First-principles data

r2SCAN run on YSc4N5 in P4/nmm finished: energy of formation = -2.1 eV/atom
r²SCAN+U run on Al1 Ni2 O7 Sr2 Y1 in Ima2, No. 46 finished: elastic constant (C44) = 54.9 GPa, elastic constant (C55) = 34.7 GPa, elastic constant (C66) = 39.2 GPa